{"formula": "ErMgAg", "sg": "P-62m", "xc": "r2SCAN meta-GGA", "cell volume (Z = 3) [Å³]": 204.9, "volume per atom [Å³]": 22.77}